Simulation summary

rhombohedral LaYbYHfSe6 (R3) by r2SCAN -> volume of the unit cell (hexagonal axes) 854.1 Å³, number of atoms in the cell 30
Cu3AgGa2Al2Te8 (C2) by PET-OMAD-S (machine-learned potential) -> volume of the unit cell (Z = 2) 887.0 Å³
orthorhombic MgHg3Se3Te (Pmm2) by LDA -> unit-cell volume 228.9 Å³, number of formula units Z 1
ScGaAlN3 (I4mm) by PBEsol -> conventional cell volume 116.8 Å³, number of formula units Z 2
orthorhombic TiNb2Sn (Ama2) by r2SCAN -> unit cell volume 294.7 Å³, number of atoms in the cell 16
monoclinic H4MnO2Br2 (C2/m) by PBE -> unit cell volume (18 atoms) 291.8 Å³
monoclinic CsNiSi3O8 (C2) by PBE+U -> unit cell volume 823.7 Å³, number of atoms in the cell 52, volume per atom 15.84 Å³
cubic Fe7Ga (Fm-3m) by r2SCAN -> unit cell volume 389.6 Å³, number of formula units Z 4
tetragonal LaPd6Bi (P4/mmm) by MACE-MPA-0 (machine-learned potential) -> unit-cell volume (8 atoms) 147.2 Å³, volume per atom 18.40 Å³
tetragonal ScPd2Ag (P4/mmm) by rVV10 -> unit cell volume 67.99 Å³, number of formula units Z 1, volume per atom 17.00 Å³
V64NiAl31C32 (P-6m2) by r2SCAN -> unit cell volume 1510 Å³, number of atoms in the cell 128
Ti2WCo (Cmmm) by PBEsol -> volume of the unit cell (8 atoms) 113.1 Å³
orthorhombic BaHgTe2 (Pmc21) by r2SCAN+rVV10 -> unit cell volume 599.0 Å³, number of formula units Z 4
MgCd2Sn2S5 (R-3m) by mBEEF -> conventional cell volume (hexagonal axes) 648.0 Å³, number of atoms in the cell 30
orthorhombic HfFeAs (Pnma) by r2SCAN -> volume of the unit cell (Z = 4) 186.1 Å³
rhombohedral BaCa4Te5 (R-3m) by r2SCAN+rVV10 -> unit cell volume (hexagonal axes) 2042 Å³, number of atoms in the cell 60, volume per atom 34.04 Å³